Calculated properties

Task: estimate the DFT-r2SCAN result for AlZnCuNi [P4mm, #99].
Answer: unit cell volume (4 atoms) 48.58 Å³

Q: What does DFT-r2SCAN give for CuAuV2 [P4mm, #99]?
A: The unit cell volume is 55.65 Å³ and the number of atoms in the cell is 4.

Q: What does SevenNet-l3i5 (machine-learned potential) give for TaYN2O [Pnma, #62]?
A: The unit cell volume is 250.6 Å³ and the number of formula units Z is 4.

Task: estimate the PET-OMat-S (machine-learned potential) result for PdPt2Ni2Ru [P4/mmm, #123].
Answer: unit cell volume 82.23 Å³, number of formula units Z 1 and volume per atom 13.71 Å³

Q: What does DFT-r2SCAN give for GaK3Cs4As2 [C2/m, #12]?
A: The unit cell volume is 2490 Å³ and the number of formula units Z is 4.

Q: What does DFT-r2SCAN give for Ga3AlIn4Zr8 [I4/mmm, #139]?
A: The unit cell volume is 651.3 Å³ and the number of formula units Z is 2.

Q: What does DFT-PBEsol give for NiCoRu [I4mm, #107]?
A: The unit cell volume (Z = 2) is 68.07 Å³.

Task: estimate the MACE-MPA-0 (machine-learned potential) result for SnZr2Ba3O9 [P-3m1, #164].
Answer: unit cell volume 227.1 Å³ and number of atoms in the cell 15

Q: What does PET-MAD-S 1.6 (machine-learned potential) give for Y3GaN [Pm-3m]?
A: The unit cell volume (5 atoms) is 107.3 Å³.

Q: What does r²SCAN+rVV10 give for C2H12Cl4N4O2OsS2 [P-4, #81]?
A: The unit cell volume (Z = 2) is 641.5 Å³.

Task: estimate the DFT-PBEsol result for SnMg4Se2STe2 [Pm, #6].
Answer: unit cell volume (Z = 2) 461.2 Å³

Task: estimate the MACE-MPA-0 (machine-learned potential) result for chromium monoboride (CrB) [P6_3/mmc, #194].
Answer: unit cell volume (Z = 2) 36.06 Å³